DFT results

[r²SCAN+rVV10] NpSb₂ (Cmce): theoretical energy gap including spin-orbit interaction = 0.00 eV
[r²SCAN+rVV10] Y4PSe2 (R-3m): resistivity–mean free path product along the worst axis = 83.4 ×10⁻¹⁶ Ω m²
[r2SCAN meta-GGA] La₇Rh₂Ge₂ (Imm2): La 5d PDOS per atom integrated over occupied states = 2.1, EF-referenced center of mass of the occupied La 5d partial DOS = -1.79 eV, La 4f PDOS per atom integrated over occupied states = 0.2, EF-referenced center of mass of the occupied La 4f partial DOS = -1.59 eV, Rh 4d PDOS per atom integrated over occupied states = 8.3, EF-referenced center of mass of the occupied Rh 4d partial DOS = -2.69 eV
[r2SCAN meta-GGA] Hf3VPd12 (P4/mmm): DOS at the Fermi level (SOC included) = 0.23 per eV per atom
[r2SCAN meta-GGA] Cd2Ge3O8 (C2/m), -2.4% uniaxial strain along [100]: unit-cell edge length a = 10.64 Å, b lattice parameter = 5.862 Å, unit cell dimension c = 4.975 Å, mass density = 6.431 g cm⁻³, nearest-neighbor distance averaged over all atoms = 1.931 Å, minimum distance from O to its nearest neighbors = 1.862 Å
[DFT (PBEsol)] V₅S₄ (I4/m): shear elastic modulus = 90 GPa, Young modulus = 226 GPa
[HSE06 hybrid DFT] C₉H₁₂O₅ (P1̄): theoretical minimum direct band gap = 6.20 eV, theoretical energy gap including spin-orbit interaction = 6.20 eV
[r²SCAN+rVV10 with HSE06 band edges] F-43m SiC(110) on C2/m Ga2O3(100): ΔEv (SiC relative to Ga₂O₃) = 3.04 eV, ΔEc (SiC relative to Ga₂O₃) = 1.10 eV [expt.: the interface of SiC with Ga2O3 (amorphous): valence band offset = 2.8 eV (SiC's edge is the higher, amorphous Ga2O3 with 6H-SiC, by PVD, XPS Kraut method), conduction band offset = 0.89 eV (SiC's edge is the higher, amorphous Ga2O3 with 6H-SiC, by PVD, XPS Kraut method)]